Computed values

isotropic Eliashberg theory in PBEsol gives trigonal ScTi2N3 (space group P-3m1, no. 164) an isotropic Migdal–Eliashberg critical temperature of 3.2 K. isotropic Eliashberg theory in PBEsol predicts that Ti2InN MAX phase has an isotropic Migdal–Eliashberg critical temperature of 0.5 K. Measurements on it find a superconducting temperature of 7.5 K. isotropic Eliashberg theory in r2SCAN gives cubic ScHf3N4 (space group Pm-3m, no. 221) an isotropic Migdal–Eliashberg critical temperature of 5.0 K. isotropic Eliashberg theory in r2SCAN predicts that Sc4CS2 (space group Cmmm) has an isotropic Migdal–Eliashberg critical temperature of 0.0 K.